DFT (PBE) predicts that KLi3Br4 [Pm-3m] has a volume of the unit cell of 212.0 Å³ and a number of formula units Z of 1.